trigonal HfW2O8 (space group P-3m1), +1.6% equibiaxial strain in (0001) by r2SCAN+D3(BJ)-ATM+SOC → strain energy 3.033 meV per atom, mean in-plane stress σ∥ (positive = tensile) 1.884 GPa
monoclinic CsBi4Te6 (space group C2/m), -1% equibiaxial strain in (100) by PET-OMAD-S (machine-learned potential) → strain energy 1.399 meV per atom, mean in-plane stress σ∥ (positive = tensile) -0.611 GPa
Cs2UO4 (space group I4/mmm), +2.25% biaxial strain in the (001) plane by PET-OMat-S+D3(BJ) (machine-learned potential) → strain energy 8.824 meV per atom, mean in-plane stress σ∥ (positive = tensile) 2.921 GPa
C12H8O4S4 (space group C2221), +2.4% biaxial strain in the (001) plane by rVV10 → strain energy 1.968 meV per atom, mean in-plane stress σ∥ (positive = tensile) 1.035 GPa